Computed values

DFT (r2SCAN) gives cubic Au1 Ga1 V6 in No. 200 an energy above hull of 16 meV/atom, a cohesive energy of 4.47 eV/atom, a states at Fermi level of 1.13 per eV per atom, an unenhanced Sommerfeld coefficient of 21.36 mJ/(mol K²), a density of 8.36 g/cm³ and a formation energy with spin-orbit coupling of -0.204 eV/atom.